Calculated properties

We ran r²SCAN with HSE06 band edges on Zr_Sc in YSc5N6 [#12] (Wyckoff site 4h, x = 0, y = 0.17, z = 0.5) (remark: further charges may be stable; Its formation energy is below zero at every Fermi level, so either the crystal takes up this defect in bulk, or a competing phase that would limit it isn't listed) and found that its ε(0/+) − E_v is 0.95 eV and its donor ionization energy (0/+) is 0.00 eV.
We ran LDA on neutral N_i in MgCo [#227] (24-atom supercell) (remark: doubtful) and found that its net magnetic moment of the simulation cell (spin only) is 13.61 μB.
We ran HSE06+SOC on electrons in Cs2LiNbS4 [P-1] and found that its maximum S²σ/τ at 300 K is 7.0 ×10¹⁰ W/(m K² s), its maximum S²σ/τ at 600 K is 12 ×10¹⁰ W/(m K² s) and its maximum S²σ/τ at 900 K is 13 ×10¹⁰ W/(m K² s).
When HfSe2 [#164] (temperature: 300) is calculated with r²SCAN+rVV10, the κ_L along the highest-κ direction at 300 K (r2SCAN, BTE) is 11.41 W/(m K), the isotopically pure average lattice thermal conductivity at 300 K (r2SCAN, BTE) is 8.43 W/(m K), the proportion of heat-carrying phonon scattering due to four-phonon interactions in an r2SCAN BTE calculation at 300 K is 6.1 %, the phonon mean free path at 50% cumulative lattice thermal conductivity at 300 K (BTE, r2SCAN) is 69.2 nm, the lattice contribution to the thermal conductivity along a at 300 K (Boltzmann transport, r2SCAN functional) is 11.41 W/(m K) and the phonon thermal conductivity along b at 300 K from r²SCAN Boltzmann transport calculations is 11.41 W/(m K).
When PdAu2In [#123] is calculated with PBEsol, the lowest zone-center optical phonon frequency (negative if imaginary) is 74.25 cm^-1, the phonon resistivity ρ_ph perpendicular to c at T = 300 K is 11.20 μΩ·cm, the phonon-limited resistivity along the c axis at 300 K is 16.43 μΩ·cm, the electron-phonon coupling parameter is 0.418 and the average distance an electron travels between collisions at 300 K is 8.500 nm.
We ran r²SCAN+SOC on C18H10FeN4 [#2] and found that its spin-orbit-induced spin splitting in the valence band is 0.00 meV, its spin-splitting coefficient α_VB is 0.00 eV Å, its energy separation of the spin-split conduction bands is 0.00 meV and its conduction band spin splitting parameter α_c is 0.00 eV Å.
When Rb3SiH7 [#127] (with the lattice vectors of K3SiH7) is calculated with PBEsol (remark: doubtful), the m_e* is 0.44 m_0.
We ran HSE06 on O_i in monoclinic wolframite ScNbO4 and found that its ε(+/2+) − E_v is 1.11 eV, its E_c − ε(+/2+) is 4.10 eV, its ε(0/+) − E_v is 1.26 eV, its donor ionization energy (0/+) is 3.95 eV, its ε(2-/0) − E_v is 2.65 eV and its E_c − ε(2-/0) is 2.56 eV.